Calculated properties

* UBi3Na3S8 [No. 166]: HSE calculated E_gap 2.17 eV
* CrHgF6 [No. 148]: HSE maximum site-projected spin moment 1.942 μB